DFT results

We ran DFT-r2SCAN on CrY$_{6}$Te$_{2}$ (P$\bar{6}$2m) and found that its calculated density is 5.51 g cm⁻³, its decomposition energy (negative if stable) is 42 meV/atom, its cohesive energy of the solid is 4.30 eV per atom and its Fermi-level density of states is 0.63 per eV per atom.
We ran r2SCAN+rVV10 on La5IrIn2 (Pbam) and found that its calculated density is 7.30 g cm⁻³, its decomposition energy (negative if stable) is 10 meV/atom, its cohesive energy of the solid is 4.84 eV per atom and its Fermi-level density of states is 0.88 per eV per atom.
We ran DFT-r2SCAN on AgW$_{31}$ (Fm$\bar{3}$m) and found that its calculated density is 18.91 g cm⁻³, its decomposition energy (negative if stable) is 84 meV/atom, its cohesive energy of the solid is 7.72 eV per atom and its Fermi-level density of states is 0.42 per eV per atom.
When TiSBr (Pmmn) is calculated with r2SCAN+D4, the calculated density is 3.99 g cm⁻³, the decomposition energy (negative if stable) is 19 meV/atom and the Fermi-level density of states is 0.34 per eV per atom.